Calculated properties

C19H11F3FeO4 (space group P-1), 57Fe nuclear gamma resonance (NGR) spectrum by r2SCAN+rVV10 => chemical isomer shift of Fe relative to metallic α-iron -0.12 mm/s, iron quadrupole splitting Δ 1.89 mm/s, principal EFG component V_zz at the Fe site 10.4 ×10²¹ V/m², quadrupole asymmetry parameter for iron 0.77